First-principles data

LiVIrGa [F-43m], 193Ir Mössbauer spectrum by r²SCAN → Ir isomer shift relative to Ir metal 1.23 mm/s, quadrupole splitting ΔEQ of Ir 0.00 mm/s
In₂Cr₃O₈ [C2, monoclinic] by HSE → ΔHf -1.96 eV/atom
Y₃Mg₃CuZnAl [P-6, hexagonal] by r²SCAN → electric field gradient Vzz at Y 4.34 ×10²¹ V/m², Y-site field-gradient asymmetry parameter 0.74, electric field gradient Vzz at Mg -0.10 ×10²¹ V/m², Mg-site field-gradient asymmetry parameter 0.94, absolute value of the nuclear quadrupole coupling constant of magnesium 0.460 MHz, Mg NQR frequency ν_NQR (highest line) 0.123 MHz
Y₄GaN₃ [P6₃/mmc, hexagonal] by Meep, on r2SCAN → wire-grid polarisation extinction ratio for 365 nm light 11.5 dB, optical transmission through the wire-grid polarizer (WGP) at 365 nm 69 %